DFT results

DFT (r2SCAN) gives ScHfAs2 (space group I41/amd) an absorptive part of the interband relative permittivity at 0.5 eV of 25, an absorptive part of the interband relative permittivity at 0.75 eV of 9.1, an absorptive part of the interband relative permittivity at 1 eV of 6.8, an absorptive part of the interband relative permittivity at 1.25 eV of 6.4, an absorptive part of the interband relative permittivity at 1.5 eV of 6.6 and an absorptive part of the interband relative permittivity at 2 eV of 8.3.
DFT (r2SCAN) predicts that orthorhombic SrAg2VS4 (space group I222, orthorhombic) has a magnetization of 0.069 T and a spin polarisation at the Fermi level of 89 %.
DFT (r2SCAN) predicts that monoclinic HfCuZn11 (space group C2/m, monoclinic) has a real permittivity ε′ at 633 nm of 0.16 and an ε2 at 633 nm of 24.
DFT (r2SCAN) gives monoclinic Y3Ga2Ge2 (space group C2/m, monoclinic) an atomic volume of 22.1 Å³ per atom.
DFT (r2SCAN) gives tetragonal Hf2Pt2AlSb (space group I-42d, tetragonal) a pressure derivative of the band gap of 13.5 meV/GPa, a calculated volume deformation potential of the band gap aV of -2.04 eV, a calculated rate of change of the minimum vertical gap with the natural logarithm of volume of -2.04 eV and a hydrostatic bulk modulus of 151 GPa.
DFT (r2SCAN) predicts that monoclinic K4RuO5 (space group C2, monoclinic) has an electron density-of-states effective mass of 13 mₑ, a conduction band effective density of states Nc at 300 K of 1.1e+21 cm⁻³, a ΔE to next CB (same spin) of 0.02 eV, a hole eff. mass of 41 mₑ, a hole DOS mass mdh of 31 mₑ and a VB effective density of states at 300 K of 4.2e+21 cm⁻³.
DD-RSH-CAM predicts that substitutional Ce on the Sr site in rhombohedral Sr3InRhO6 (space group R-3c, rhombohedral) (remark: further charges may be stable) has an ε(1+/2+) − Ev of 1.21 eV, an Ec − ε(1+/2+) of 3.39 eV, an ε(0/1+) − Ev of 3.64 eV and an Ec − ε(0/1+) of 0.96 eV.
hybrid DFT (HSE06) gives substitutional F on the O site in tetragonal La2Pd2O5 (space group P42/m, tetragonal) (2e (0, 0, 0.25)) (remark: further charges may be stable) an ε(0/1+) − Ev of 2.36 eV and an Ec − ε(0/1+) of 0.51 eV.
r²SCAN with spin–orbit coupling predicts that triclinic SrRh2(P2O7)2 (space group P-1, triclinic) has an undoped electrical conductivity over relaxation time along the best-conducting direction at 900 K of 0.00028 ×10¹⁸ per Ω m s, an undoped electrical conductivity normalised by relaxation time τ (second principal axis, 900 K) of 0.00011 ×10¹⁸ per Ω m s and an undoped σ/τ along the least conducting axis at 900 K of 3.7e-05 ×10¹⁸ per Ω m s.
r²SCAN+rVV10 gives monoclinic ordered La3PtSe1.5S0.5 (space group C2/m, monoclinic) a number of 5d electrons per lanthanum atom in filled states of 2.0, a mean energy of the filled lanthanum 5d states measured from the Fermi level of -2.97 eV, a number of 4f electrons per lanthanum atom in filled states of 0.2, a mean energy of the filled lanthanum 4f states measured from the Fermi level of -2.77 eV, a number of 5d electrons per platinum atom in filled states of 8.9 and a mean energy of the filled platinum 5d states measured from the Fermi level of -3.74 eV.
DFT (r2SCAN) gives chalcostibite CuSbS2 (space group Pnma) (at 2 GPa) a longest center-to-vertex distance in the Cu coordination polyhedron of 2.292 angstrom and a change in cell volume of -3.619 %.
r²SCAN+D3(BJ)-ATM predicts that triclinic Li6Ta6O17N (space group P1, triclinic) has a highest spin moment of any atom of 0.665 μ_B.